Computed values

Cu1 Ga1 S4 Zn2 (P222_1) by Boltzmann equation in r2SCAN -> lattice thermal conductivity anisotropy ratio κ_max/κ_min at 300 K (BTE, r2SCAN) 1.04, r2SCAN BTE phonon thermal conductivity κph in the direction of poorest heat conduction at 300 K 14.42 W/(m·K), mean ratio of phonon line width to phonon frequency at 300 K (DFT-BTE, r2SCAN) 2.12 %, lattice thermal conductivity (κxx + κyy + κzz)/3 at 300 K in r2SCAN 14.7 W/(m·K)